Calculated properties

We ran LDA on cadmium cyanamide (C2/m) and found that its unit cell volume (8 atoms) is 101.4 Å³.
When GeSi4C5 (I-4m2) is calculated with PBE, the volume of the conventional unit cell is 216.3 Å³ and the number of formula units Z is 2.
When Cs2SnPbBr6 (P4/m) is calculated with PBEsol, the cell volume is 385.2 Å³ and the number of formula units Z is 1.
We ran PBE on CsCl-type ruthenium monosilicide (Pm-3m) and found that its conventional cell volume (Z = 1) is 25.32 Å³.